When GeSc2Te4 (space group I-4m2) is calculated with DFT-PBE, the unit-cell volume (14 atoms) is 408.8 Å³ and the volume per atom is 29.20 Å³.

When rock-salt lanthanum arsenide is calculated with DFT-PBEsol, the volume of the conventional unit cell (8 atoms) is 228.1 Å³.

We ran r²SCAN+rVV10 on Sc2BiO (space group P4/nmm) and found that its volume of the unit cell is 148.3 Å³, its number of formula units Z is 2 and its volume per atom is 18.54 Å³.

We ran rev-vdW-DF2 on AgCu2Al (space group F-43m) and found that its cell volume V is 226.6 Å³, its number of atoms in the cell is 16 and its volume per atom is 14.16 Å³.

We ran SG4 on YCo2Ge2 (space group P4/nmm) and found that its unit cell volume is 152.1 Å³ and its number of formula units Z is 2.

We ran DFT-r2SCAN on Y4HfGe3O14 (space group R-3m) and found that its unit-cell volume (hexagonal axes, 66 atoms) is 763.1 Å³.

When TiZnAl (space group P63/mmc) is calculated with DFT-HSE06, the cell volume V is 92.43 Å³, the number of atoms in the cell is 6 and the volume per atom is 15.41 Å³.

We ran EAM (force field) on ZrMo (space group Pm-3m) and found that its cell volume is 37.17 Å³ and its number of formula units Z is 1.

We ran EAM (force field) on Pd5PtAg2 (space group Immm) and found that its unit cell volume is 241.4 Å³, its number of atoms in the cell is 16 and its volume per atom is 15.09 Å³.

When Ti3S2Te4 (space group P3m1) is calculated with r²SCAN+rVV10, the cell volume is 223.1 Å³ and the number of formula units Z is 1.

When C17H23 (space group P-3) is calculated with r²SCAN+rVV10, the unit-cell volume (80 atoms) is 676.0 Å³ and the volume per atom is 8.450 Å³.

We ran r²SCAN+rVV10 on BiSnTe3 (space group P-31m) and found that its unit cell volume (Z = 2) is 361.3 Å³.

We ran r²SCAN+rVV10 on NaSiB3 (space group R-3m) and found that its unit cell volume (hexagonal axes) is 351.0 Å³, its number of formula units Z is 6 and its volume per atom is 11.70 Å³.

When CoCuAl3 (space group P3m1) is calculated with PET-OMat-S (machine-learned potential), the conventional cell volume (5 atoms) is 71.06 Å³.

When NaAgClI (space group P4/mmm) is calculated with DFT-PBEsol, the cell volume is 102.8 Å³ and the number of formula units Z is 1.

When TiRhAs (space group F-43m) is calculated with DFT-HSE06, the unit cell volume (Z = 4) is 198.0 Å³.

When MgAuF5 (space group P-1) is calculated with DFT-r2SCAN, the cell volume V is 95.48 Å³ and the number of formula units Z is 1.

We ran AM05 on BaCa2O3 (space group Immm) and found that its unit cell volume (Z = 2) is 195.5 Å³.

When Hg3Zn3STe5 (space group P3m1) is calculated with MACE-MPA-0+D3(BJ) (machine-learned potential), the cell volume (Z = 1) is 364.2 Å³.

We ran PET-OMat-S (machine-learned potential) on LaLuCr2CSi2 (space group Cmcm) and found that its unit cell volume (Z = 4) is 493.9 Å³.

When Ge7C (space group Amm2) is calculated with DFT-r2SCAN, the unit cell volume is 319.8 Å³ and the number of atoms in the cell is 16.

We ran r²SCAN+D3(BJ) on xenon (space group P63/mmc) and found that its volume of the unit cell (2 atoms) is 122.4 Å³.

When bismuth oxytelluride (space group I4/mmm) is calculated with DFT-PBE, the unit cell volume is 211.9 Å³, the number of formula units Z is 2 and the volume per atom is 21.19 Å³.

We ran SG4 on Ti3Ga4 (space group Immm) and found that its conventional cell volume (Z = 2) is 216.6 Å³.

We ran r²SCAN+D3(BJ) on C4Cl4S3 (space group P-1) and found that its volume of the conventional unit cell (Z = 2) is 456.1 Å³.

When VIrNiSi3 (space group R3m) is calculated with DFT-HSE06, the volume of the unit cell (hexagonal axes, 18 atoms) is 254.9 Å³ and the volume per atom is 14.16 Å³.

We ran DFT (LDA) on HfZrSiGeO8 (space group I-4m2) and found that its volume of the unit cell (24 atoms) is 263.8 Å³.

When Ba2TiSiP4 (space group C2/m) is calculated with DFT-r2SCAN, the unit-cell volume (Z = 4) is 843.5 Å³ and the volume per atom is 26.36 Å³.

We ran DFT-r2SCAN on CsCl-type ScZn and found that its unit-cell volume (Z = 1) is 36.97 Å³.

When HfNbC2 (space group Fd-3m) is calculated with MACE-MPA-0 (machine-learned potential), the cell volume V (Z = 16) is 762.3 Å³.

We ran r²SCAN+rVV10 on MgBe4Se2S3 (space group C2) and found that its volume of the conventional unit cell (20 atoms) is 336.8 Å³.

We ran DFT-r2SCAN on dinickel boride (space group I4/mcm) and found that its volume of the unit cell is 102.4 Å³, its number of formula units Z is 4 and its volume per atom is 8.530 Å³.